Computed values

Na2Pb3US6 (space group C2/m)
functional: r²SCAN+rVV10 shifted to the HSE06 gap
calculated absorption onset relative to the band gap: 0.24 eV
optical absorption edge at 10 μm⁻¹ (direct transitions only): 3.94 eV
α_dir(589 nm): 0.00 per μm
limiting efficiency of a 0.5-micrometre-thick solar cell based on the direct absorption spectrum: 6.1 %

CrThSe3 (space group Pnma)
functional: r²SCAN shifted to the HSE06 gap
calculated absorption onset relative to the band gap: 0.32 eV
optical absorption edge at 10 μm⁻¹ (direct transitions only): 2.09 eV
α_dir(589 nm): 11 per μm
limiting efficiency of a 0.5-micrometre-thick solar cell based on the direct absorption spectrum: 19.6 %

KNaMoF6 (space group P-31c)
functional: r²SCAN+U shifted to the HSE06 gap
calculated absorption onset relative to the band gap: 3.24 eV
optical absorption edge at 10 μm⁻¹ (direct transitions only): 5.85 eV
α_dir(589 nm): 0.00 per μm
limiting efficiency of a 0.5-micrometre-thick solar cell based on the direct absorption spectrum: 0.5 %

AuSb2Xe2F12 (space group P-1)
functional: r²SCAN+rVV10 shifted to the HSE06 gap
calculated absorption onset relative to the band gap: 0.03 eV
optical absorption edge at 10 μm⁻¹ (direct transitions only): 3.72 eV
α_dir(589 nm): 0.00 per μm
limiting efficiency of a 0.5-micrometre-thick solar cell based on the direct absorption spectrum: 3.7 %

C8H6O2N2S4 (space group P-1)
functional: r²SCAN+rVV10 shifted to the HSE06 gap
calculated absorption onset relative to the band gap: 0.06 eV
optical absorption edge at 10 μm⁻¹ (direct transitions only): 1.89 eV
limiting efficiency of a 0.5-micrometre-thick solar cell based on the direct absorption spectrum: 24.8 %

LiCeTeSe (space group R3m)
functional: r²SCAN+rVV10 shifted to the HSE06 gap
calculated absorption onset relative to the band gap: 0.25 eV
optical absorption edge at 10 μm⁻¹ (direct transitions only): 3.77 eV
α_dir(589 nm): 0.00 per μm
limiting efficiency of a 0.5-micrometre-thick solar cell based on the direct absorption spectrum: 10.0 %

Rb4SmTm3Se8 (space group R-3m)
functional: r²SCAN+rVV10 shifted to the HSE06 gap
remark: 4f levels left out
calculated absorption onset relative to the band gap: 0.73 eV
optical absorption edge at 10 μm⁻¹ (direct transitions only): 3.56 eV
α_dir(589 nm): 0.00 per μm
limiting efficiency of a 0.5-micrometre-thick solar cell based on the direct absorption spectrum: 2.1 %

Sr8Bi4OF2 (space group I4/mmm)
functional: r²SCAN shifted to the HSE06 gap with spin–orbit coupling
calculated absorption onset relative to the band gap: 0.19 eV
optical absorption edge at 10 μm⁻¹ (direct transitions only): 2.01 eV
α_dir(589 nm): 12 per μm
limiting efficiency of a 0.5-micrometre-thick solar cell based on the direct absorption spectrum: 25.5 %